DFT results

SnLi₂Se₃ (space group Cc) by r²SCAN → cell volume (Z = 4) 618.2 Å³
PdGeTe₄ (space group P2/m) by r2SCAN+rVV10 → unit cell volume 153.2 Å³, number of atoms in the cell 6, volume per atom 25.53 Å³
GaPdSc (space group P6̄m2) by PET-OMat-S (machine-learned potential) → cell volume V 53.09 Å³, number of formula units Z 1
Be₂TeSe (space group Cm) by PET-OMat-S (machine-learned potential) → cell volume V 478.6 Å³, number of formula units Z 6, volume per atom 19.94 Å³
Nb₂Zr (space group Cmcm) by r²SCAN → volume of the unit cell 235.8 Å³, number of formula units Z 4
Cs4CdPb3Br12 (space group Im-3m) by PBEsol → unit-cell volume (40 atoms) 1542 Å³
GeSc₂Te₄ (space group I4̄m2) by PBE → cell volume V (14 atoms) 411.5 Å³
Ag₄Rh (space group I4/m) by PET-OMat-S (machine-learned potential) → volume of the conventional unit cell 169.3 Å³, number of formula units Z 2
BaPbHfZrO6 (space group Pmmm) by PBEsol → cell volume V (10 atoms) 143.1 Å³, volume per atom 14.31 Å³
V₃TiO₉ (space group Cc) by HSE06 → unit cell volume (52 atoms) 808.1 Å³
La₄SbS₇ (space group P4̄m2) by PBEsol → volume of the conventional unit cell (Z = 1) 272.5 Å³, volume per atom 22.71 Å³
Zr₂Li₄SiGeO₁₀ (space group P4̄m2) by rigid-ion Morse (force field) → cell volume V 202.1 Å³, number of formula units Z 1
ZnK₂RbCsAs₂ (space group R3m) by LDA → volume of the unit cell (hexagonal axes, Z = 3) 775.8 Å³
Sr2TaNbN2O4 (space group I4) by PBEsol → unit-cell volume (20 atoms) 260.7 Å³
AuCaBa (space group Pbca) by r²SCAN → unit-cell volume (24 atoms) 868.8 Å³
CuSrSCl (space group P4/nmm) by PBEsol → cell volume V 160.7 Å³, number of formula units Z 2